[r²SCAN+rVV10] HgSe4V2 [C2/m, No. 12]: DOS at EF with SOC = 0.31 per eV per atom